Calculated properties

the CaWO4 (112) [I41/a]/CaF2 (111) [Fm-3m] heterojunction was studied in r2SCAN+rVV10 with HSE06 band edges, where its ΔEv (CaWO4 relative to CaF2) equals 0.83 eV and its ΔEc (CaWO4 relative to CaF2) equals -3.08 eV.